MgFeTi4O10 (space group Amm2), at 300 K / r2SCAN+U / frequency at which the normalised accumulated lattice thermal conductivity for 100 nm crystallites reaches 50%: 96 cm-1 / frequency at which the normalised accumulated lattice thermal conductivity for 100 nm crystallites reaches 90%: 326 cm-1
YB3O6 (space group Ibam, orthorhombic), Mg substitutional on Y (Mg_Y) / DD-RSH-CAM (remark: further charges may be stable) / (0/−1) defect level above the top of the valence band: 2.36 eV / (0/−1) defect level below the bottom of the conduction band: 6.78 eV
NaScO2 (space group R3m, rhombohedral) / PBEsol / calculated direct gap Eg,dir: 4.642 eV
TaCoGe (space group Pnma), electrons / HSE06 + spin-orbit coupling / maximum power factor per unit relaxation time (PF/τ) at 300 K: 0.75 ×10¹⁰ W/(m K² s) / maximum power factor per unit relaxation time (PF/τ) at 600 K: 1.5 ×10¹⁰ W/(m K² s) / maximum power factor per unit relaxation time (PF/τ) at 900 K: 1.7 ×10¹⁰ W/(m K² s)